Ni3Pd3InSn (space group Pm) was studied in MACE-MPA-0 (machine-learned potential), where its unit-cell volume (8 atoms) equals 118.7 Å³.
cubic AgTe (space group F-43m, no. 216) was studied in r²SCAN, where its unit-cell volume (8 atoms) equals 247.6 Å³.
monoclinic Ga₄N₃F₃ (space group C2, no. 5) was studied in PBE, where its unit cell volume (20 atoms) equals 224.8 Å³.
Within r²SCAN, trigonal Li₃Ti₃Mo₄Si₄N₁₆ (space group P3m1, no. 156) is found to have a unit cell volume (Z = 1) of 300.6 Å³ and a volume per atom of 10.02 Å³.
Within PBE+D3(BJ), hexagonal AuGa₃ (space group P6₃/mmc, no. 194) is found to have a conventional cell volume of 143.7 Å³ and a number of formula units Z of 2.
Within PBE, HfNb3N4 (space group Imm2) is found to have a unit cell volume (16 atoms) of 174.9 Å³ and a volume per atom of 10.93 Å³.
AlN (space group P-6m2) was studied in LDA, where its volume of the conventional unit cell equals 17.22 Å³, its number of formula units Z equals 1 and its volume per atom equals 8.609 Å³.
α-cesium perrhenate (space group I4₁/amd, no. 141) was studied in r²SCAN, where its unit cell volume (24 atoms) equals 515.5 Å³.
Within PBE, monoclinic Mn₃Ni₃Sn₂ (space group Pm, no. 6) is found to have a unit cell volume (8 atoms) of 113.6 Å³.
CuS (space group P42/mmc) was studied in MS1, where its cell volume (4 atoms) equals 72.05 Å³ and its volume per atom equals 18.01 Å³.
Within r²SCAN, monoclinic Pb₂OsO₅(OH) (space group Cm, no. 8) is found to have a unit-cell volume of 274.8 Å³, a number of atoms in the cell of 20 and a volume per atom of 13.74 Å³.
monoclinic In₅AlN₄P₂ (space group Cm, no. 8) was studied in PBE, where its volume of the conventional unit cell equals 430.4 Å³ and its number of atoms in the cell equals 24.